Calculations on ordered SrSn₀.₅Ge₀.₅F₄ [#99] (on the lattice of Ba2SnGeF8) with vdW-DF-C09 yield a calculated min. direct gap of 3.972 eV. With PBE0@PBE, we obtain for Sb₂SiWO₈ [#6] a calculated min. direct gap of 4.436 eV. Calculations on MgCdSe2 [R-3m] with DFT (LDA) yield a calculated min. direct gap of 0.674 eV. Calculations on TiSiC₂ [#160] with DFT (r2SCAN) yield a calculated min. direct gap of 1.649 eV.